First-principles data

Task: estimate the GGA-PBEsol result for Si<sub>3</sub>Sn [#42].
Answer: unit cell volume 392.6 Å³ and number of formula units Z 4

Q: What does LDA give for ordered CdSe<sub>0.25</sub>Te<sub>0.75</sub> [#121]?
A: The unit cell volume is 505.4 Å³ and the number of atoms in the cell is 16.

Task: estimate the HSE result for Ga<sub>3</sub>SrZn [#42].
Answer: unit cell volume (20 atoms) 419.9 Å³

Q: What does r²SCAN give for FSSm [#129]?
A: The unit cell volume is 103.3 Å³, the number of atoms in the cell is 6 and the volume per atom is 17.22 Å³.

Q: What does r²SCAN give for Ag<sub>7</sub>Pt<sub>4</sub> [#8]?
A: The unit cell volume is 360.6 Å³ and the number of formula units Z is 2.

Task: estimate the r²SCAN result for GdYF6 [P-1].
Answer: unit cell volume (16 atoms) 219.7 Å³

Q: What does r2SCAN+rVV10 give for LaInCN2O2 [P3m1]?
A: The unit cell volume is 101.5 Å³, the number of formula units Z is 1 and the volume per atom is 14.50 Å³.

Q: What does r²SCAN give for GaN<sub>2</sub>Zr [#12]?
A: The unit cell volume is 91.27 Å³, the number of formula units Z is 2 and the volume per atom is 11.41 Å³.

Q: What does GGA-PBEsol give for AgInS<sub>3</sub>Zn [#1] (remark: doubtful: it relaxed to a cell whose proportions differ from the given one's by over 8%)?
A: The unit cell volume (Z = 1) is 133.1 Å³.

Q: What does r²SCAN give for AuIn<sub>3</sub>Sr [#107]?
A: The unit cell volume (Z = 2) is 264.5 Å³ and the volume per atom is 26.45 Å³.

Task: estimate the GGA-PBEsol result for ordered PbS<sub>0.5</sub>Se<sub>0.5</sub> [#25].
Answer: unit cell volume (4 atoms) 108.5 Å³

Task: estimate the r²SCAN result for MgB2C2 [P-3m1].
Answer: unit cell volume 36.85 Å³ and number of formula units Z 1